When the Ta₂Hf₃C₅ (101̄10) surface [R3̄m] is calculated with DFT (r2SCAN) (remark: on (1 0 −1 10), with the saddle 0.05 eV below the gas), the dissociative adsorption barrier of gas-phase NH₃ (r2SCAN) is 0.00 eV.